Computed values

When CuI(11-20) [P63mc] deposited on CuGaSe2(101) [I-42d] is calculated with r2SCAN+rVV10, the W_sep is 0.345 J/m², the shortest film–substrate distance is 2.40 Å and the interfacial dipole energy is 0.0413 eV.
When P-31c Ti6O(10-10) on R-3c GaF3(01-12) is calculated with r2SCAN+rVV10 (remark: this method failed a lab check: work of separation), the W_sep is 2.56 J/m².
We ran r2SCAN+rVV10 on LaS(100) [Fm-3m] deposited on CoPt(001) [P4/mmm] and found that its W_sep is 2.63 J/m², its shortest film–substrate distance is 2.81 Å and its Φ(LaS) − Φ(CoPt) is -3.27 eV.
When Fm-3m Li2Te(111) on P63/mmc InSe(0001) is calculated with r2SCAN+rVV10, the W_sep is 0.23 J/m², the shortest film–substrate distance is 3.05 Å and the interfacial dipole energy is -0.14 eV.
When P-3m1 SrMg2As2(10-11) on I-42m Ag2ZnSnS4(103) is calculated with r2SCAN+rVV10, the W_sep is 0.82 J/m², the shortest film–substrate distance is 2.40 Å and the interfacial dipole energy is -1.48 eV.
We ran r2SCAN+rVV10 on SrSe(100) [Fm-3m] deposited on BaMg2Bi2(0001) [P-3m1] and found that its W_sep is 0.710 J/m², its shortest film–substrate distance is 2.70 Å and its interfacial dipole energy is -0.876 eV.
When Ar(110) [Fm-3m] deposited on Cu2SnS3(010) [Cc] is calculated with r2SCAN+rVV10, the W_sep is 0.174 J/m², the shortest film–substrate distance is 3.37 Å and the interfacial dipole energy is -0.281 eV.
When OsB2(110) (ruthenium diboride type) covered by Zn(0001) is calculated with r2SCAN+rVV10, the W_sep is 1.94 J/m², the work of adhesion (limited to the metal's work of cohesion) is 1.15 J/m², the Young contact angle θY is 0 deg and the interlayer distance at the interface is 1.91 Å.
We ran r2SCAN+rVV10 on P4/nmm ZrSiSe(001) on F-43m CdS(100) (remark: this method failed a lab check: work of separation) and found that its W_sep is 0.32 J/m².
We ran r2SCAN+rVV10 on ScNiSb(110) [F-43m] deposited on SiB3(010) [Imma] and found that its W_sep is 2.54 J/m², its shortest film–substrate distance is 2.13 Å and its interfacial dipole energy is -0.66 eV.
When Pm-3m Ti3AlC(110) on I-42d CuGaS2(110) is calculated with r2SCAN+rVV10 (remark: this method failed a lab check: work of separation), the W_sep is 3.11 J/m².
When Fd-3m Si(111) on F-43m BP(111)B, fit 2 is calculated with r2SCAN+rVV10, the W_sep is 2.45 J/m², the shortest film–substrate distance is 1.98 Å and the interfacial dipole energy is -0.0860 eV.
We ran r2SCAN+rVV10 on Ia-3 La2O3(110) on Pnma GdScO3(001) and found that its W_sep is 1.79 J/m², its shortest film–substrate distance is 2.12 Å and its interfacial dipole energy is -1.59 eV.
When Cu(111) [Fm-3m] deposited on Cd2GeAs4(100) [Pnma], lattice match 4 is calculated with r2SCAN+rVV10 (remark: this method failed a lab check: work of separation), the W_sep is 1.70 J/m².
When LaRh(010) [Cmcm] deposited on ZrAl3(001) [I4/mmm], lattice match 2 is calculated with r2SCAN+rVV10, the W_sep is 2.09 J/m², the shortest film–substrate distance is 2.48 Å and the Φ(LaRh) − Φ(ZrAl3) is -1.44 eV.
When SrAgP(10-10) [P63/mmc] deposited on GaAs(111)A [F-43m], lattice match 3 is calculated with r2SCAN+rVV10, the W_sep is 0.998 J/m², the shortest film–substrate distance is 2.37 Å and the interfacial dipole energy is -0.957 eV.